With r²SCAN+U, we obtain for Y2Be2FeSi2O10 in P21/c, no. 14 a mean combined spin moment of each Fe atom and the polarization it induces of 4 μB.
With r2SCAN meta-GGA, we obtain for MoCr2Ge in P42/mmc, no. 131 (remark: With all its spins parallel, the crystal lies 179 meV per spin above this order in r2SCAN, which is far less than in the model. So its spins don't follow the model, and none of these values can be relied on) a mean combined spin moment of each Cr atom and the polarization it induces of 2.14 μB.
Calculations on PdVS2 in R-3m, no. 166 with r2SCAN meta-GGA (remark: The state that began with all its spins parallel has lost its moments, and lies 14 meV per spin above this order in r2SCAN, which is far less than parallel spins do in the model. So its spins don't follow the model, and none of these values can be relied on) yield a mean combined spin moment of each V atom and the polarization it induces of 0.57 μB.
With r2SCAN meta-GGA, we obtain for RaMn2P2 in I4/mmm, no. 139 a mean combined spin moment of each Mn atom and the polarization it induces of 4.35 μB.
Calculations on NaGdTe2 in R-3m, no. 166 with r²SCAN+rVV10 yield a mean combined spin moment of each Gd atom and the polarization it induces of 7 μB.
With r2SCAN meta-GGA, we obtain for RaOsF6 in R-3m, no. 166 a mean combined spin moment of each Os atom and the polarization it induces of 2 μB.
Calculations on K6Co2O5 in P42/mnm, no. 136 with r2SCAN meta-GGA yield a mean combined spin moment of each Co atom and the polarization it induces of 2.89 μB.
With r2SCAN meta-GGA, we obtain for Ti2NbIn2 in C2/m, no. 12 (remark: The state that began with all its spins parallel has lost its moments, and lies 6.4 meV per spin above this order in r2SCAN, which is far less than parallel spins do in the model. So its spins don't follow the model, and none of these values can be relied on) a mean combined spin moment of each Ti atom and the polarization it induces of 0.62 μB.
With r2SCAN meta-GGA, we obtain for SrGdAl3O7 in Cmm2, no. 35 a mean combined spin moment of each Gd atom and the polarization it induces of 7 μB.
Calculations on Y2CoGe in Amm2, no. 38 with r2SCAN meta-GGA yield a mean combined spin moment of each Co atom and the polarization it induces of 0.90 μB.
Calculations on VRhPtZn in P4mm, no. 99 with r2SCAN meta-GGA yield a mean combined spin moment of each V atom and the polarization it induces of 1.09 μB.